{"compound": "K4PaO5 (potassium protactinium oxide)", "space_group": "P-1, no. 2", "method": "r2SCAN meta-GGA", "net spin magnetic moment including spin–orbit interaction [μB per formula unit]": 0.89}
{"compound": "Np3Rh4P4 (neptunium rhodium phosphide)", "space_group": "Immm, no. 71", "method": "r2SCAN meta-GGA", "net spin magnetic moment including spin–orbit interaction [μB per formula unit]": 3.58}